{"formula": "In4IrNiY2", "sg": "Amm2", "xc": "r²SCAN", "states at Fermi level with spin-orbit coupling [per eV per atom]": 0.54}
{"formula": "Ca4SnTl3", "sg": "P4/mmm", "xc": "r²SCAN", "density [g/cm³]": 6.46, "energy above competing phases [meV/atom]": 22, "cohesive energy [eV/atom]": 2.79, "states at Fermi level [per eV per atom]": 0.45}
{"formula": "AsCa2Cl", "sg": "C2/c", "xc": "r2SCAN+rVV10", "nearest neighbours (Ca–As) [Å]": 2.86, "nearest neighbours (Ca–Cl) [Å]": 2.97}
{"formula": "BaH2Ni3O10V2", "sg": "R-3m", "xc": "r2SCAN+U", "energy above hull [meV/atom]": 0.0, "density [g/cm³]": 4.60}
{"formula": "Al2Ga2Mg", "sg": "I4/mmm", "xc": "r²SCAN", "reflectance (450 nm) [%]": 75, "reflectance (550 nm) [%]": 70, "reflectance (633 nm) [%]": 56, "reflectance (650 nm) [%]": 52}
{"formula": "HfO5Te", "sg": "Cc", "xc": "r²SCAN", "volume [Å³ per atom]": 11.9}
{"formula": "Al6RhSr", "sg": "P4/mmm", "xc": "r²SCAN", "reflectance (450 nm) [%]": 53, "reflectance (550 nm) [%]": 50, "reflectance (633 nm) [%]": 51, "reflectance (650 nm) [%]": 54}
{"formula": "Al6MnTa6", "sg": "R-3m", "xc": "r²SCAN", "quadrupole coupling size (Al) [MHz]": 3.78, "highest NQR line (Al) [MHz]": 1.05}
{"formula": "Sc3InN(100) (Pm-3m) deposited on YSi2(10-10) (P6/mmm)", "xc": "r2SCAN+rVV10", "work of separation [J/m²]": 2.56, "shortest distance across [Å]": 1.88, "contact potential [eV]": -1.18}
{"formula": "AuBrSe2", "sg": "Cm", "xc": "r2SCAN+rVV10", "mean Bader charge (Au) [e]": 0.19, "mean Bader charge (Se) [e]": 0.12, "mean Bader charge (Br) [e]": -0.44}
{"formula": "Br6NpSr", "sg": "C2/m", "xc": "r2SCAN+rVV10", "site moments (Np) [μB]": 2.96}
{"formula": "amorphous LuScO3/GaN", "xc": "r2SCAN with hybrid band edges", "remark": "a learned potential made the glass", "hole barrier [eV]": 0.90}
{"formula": "cubic AsB", "sg": "F-43m", "case": "V_B defect", "xc": "r2SCAN with HSE06 band edges", "remark": "further charges may be stable", "emission width at 300 K (electron capture at charge 0) [eV]": 0.24}
{"formula": "α-quartz O2Si", "sg": "P3221", "case": "N_O–N_O complex", "xc": "r²SCAN", "remark": "the host may rearrange around N_O–N_O(0); N_O–N_O(0) may not be converged", "transition level above valence band (+1/0) [eV]": 1.65, "transition level above valence band (0/-1) [eV]": 3.34}
{"formula": "B2CaO6Sr2", "sg": "R-3m", "case": "Be_B defect, in the growth that favours it most", "xc": "r2SCAN with HSE06 band edges", "remark": "further charges may be stable; The perfect crystal gains by a distortion that a defect or a carrier set off in another calculation, so it is probably unstable at 0 K, and these numbers are for the undistorted form", "formation energy with Fermi level in mid gap [eV]": 0.23}
{"formula": "PdSe4Th2", "sg": "Fdd2", "xc": "r2SCAN+rVV10", "electrons per atom (filled shells, Pd 4d)": 9.2, "band centre from the valence band top (filled shells, Pd 4d) [eV]": -2.01, "electrons per atom (filled shells, Th 6d)": 2.3, "electrons per atom (filled shells, Th 5f)": 0.6, "band centre from the valence band top (filled shells, Th 5f) [eV]": -1.91, "electrons per atom (filled shells, Se 4p)": 4.4}